DFT results

Formula; Space group; Method; Remark; Energy relative to the composition-weighted average of ZnS and ZnO in their F-43m forms [meV/atom]
Zn2SO; P-4m2; RPA@r²SCAN; doubtful: the cell and its end members may not have kept one structure; 112.6